{"formula": "gallium aluminum phosphide (GaAlP2)", "sg": "P-4m2", "case": "under biaxial strain of -0.8% in the (110) plane", "xc": "r2SCAN meta-GGA", "ε⊥ (normal to the (110) plane) [%]": 0.742}
{"formula": "P6422 TaSi2(10-11) deposited on F-43m GaN(110)", "xc": "r²SCAN+rVV10", "closest atomic contact across the interface [Å]": 1.74, "interface dipole (ID) [eV]": -0.0710}
{"formula": "amorphous HfO2-SiO2-Al2O3 (27.1 mol% SiO2 and 13 mol% Al2O3, balance HfO2)", "xc": "r²SCAN+rVV10", "remark": "a learned potential made the glass; this method failed its lab check; its conductivities tend to be low", "κAF at 100 K [W m⁻¹ K⁻¹]": 0.344, "κAF at 150 K [W m⁻¹ K⁻¹]": 0.483, "κAF at 200 K [W m⁻¹ K⁻¹]": 0.591, "κAF at 250 K [W m⁻¹ K⁻¹]": 0.671, "κAF at 400 K [W m⁻¹ K⁻¹]": 0.810, "κAF at 500 K [W m⁻¹ K⁻¹]": 0.856}
{"formula": "intermetallic Sr3Au8Ga3", "sg": "C2/m", "xc": "r2SCAN meta-GGA", "average Bader volume of Sr [Å^3]": 18.0, "average Bader volume of Au [Å^3]": 25.4, "average Bader volume of Ga [Å^3]": 15.4}